Computed values

r2SCAN+rVV10 gives a film of tetragonal Sn(100) on half-Heusler VFeSb(110) (remark: this method failed a lab check: work of separation) a separation work of 1.80 J/m^2.
r2SCAN+rVV10 gives Cu2RhBa8 (C2/m) a DOS(E_F) of 0.60 per eV per atom.
r2SCAN gives O3-TiNaO2(10-14) (R-3m) a specific surface energy of 0.82 J/m^2.
r2SCAN predicts that Ga2Mn2Si (P-3m1) has an ε_2 at 3 eV excluding the intraband (Drude) term of 12 and an ε_2 at 5 eV excluding the intraband (Drude) term of 12.
r2SCAN gives Pt2IrRh (P4/nmm) a resistivity–mean free path product along the worst axis of 7.80 ×10⁻¹⁶ Ω m².
HSE06 gives MgGePN (I212121) a calculated band-gap energy of 1.14 eV.
HSE06 with spin–orbit coupling predicts that electrons in the conduction band of tetragonal potassium chlorostannate has a peak τ-scaled power factor σS²/τ at 300 K of 3.0 ×10¹⁰ W/(m K² s), a peak τ-scaled power factor σS²/τ at 600 K of 8.1 ×10¹⁰ W/(m K² s) and a peak τ-scaled power factor σS²/τ at 900 K of 14 ×10¹⁰ W/(m K² s).
PBEsol gives SrCsCO3F (P-6m2) (+1.5% biaxial strain in the (11-20) plane) an elastic strain energy of 2.074 meV per atom and an average in-plane stress (tensile positive) of 1.247 GPa.